DFT results

r2SCAN meta-GGA gives LaNpN3 in #74 an E_form of -1.55 eV atom⁻¹.